DFT results

Task: estimate the r2SCAN+rVV10 result for GeAsSe glass (atomic ratio Ge:As:Se = 46:18:36) (remark: a learned potential made the glass; its conductivities tend to be high).
Answer: Cahill-Pohl minimum thermal conductivity at 300 K 0.39 W/m-K, Cahill–Pohl κ_min in the high-temperature limit 0.40 W/m-K, longitudinal sound velocity vl 2.98 km s⁻¹ and vT 1.69 km s⁻¹